TiMnNiO₄ (Imma, No. 74) by r2SCAN → volume of the unit cell 303.8 Å³, number of formula units Z 4, volume per atom 10.85 Å³
Al₂La₂Se (R-3m, No. 166) by r2SCAN → volume of the conventional unit cell (hexagonal axes) 404.8 Å³, number of formula units Z 3
BaNa₄O₃ (C2/m, No. 12) by PBEsol → volume of the conventional unit cell 511.7 Å³, number of atoms in the cell 32, volume per atom 15.99 Å³
Cd₄SSe₂Te (P4/mmm, No. 123) by PBEsol → conventional cell volume 184.1 Å³, number of formula units Z 1, volume per atom 23.02 Å³
L12 TiPt3 (Pm-3m) by PET-OMat-S (machine-learned potential) → volume of the conventional unit cell (Z = 1) 61.40 Å³, volume per atom 15.35 Å³
Sc₄GeSe₃ (Fmmm, No. 69) by PBEsol → unit cell volume 635.3 Å³, number of formula units Z 4, volume per atom 19.85 Å³
K2Li2SnTe4 (C222) by rev-vdW-DF2 → cell volume 623.3 Å³, number of atoms in the cell 18
Pd₃Ca₂Ge (R-3m, No. 166) by r2SCAN → unit cell volume (hexagonal axes) 336.3 Å³, number of atoms in the cell 18